First-principles data

* trigonal TaNbN2 (space group P-3m1): PBEsol+DMFT largest local d moment surviving at long times in the paramagnet 0.059 μB, max. d-shell μ_inst 1.600 μB, effective mass enhancement 1.060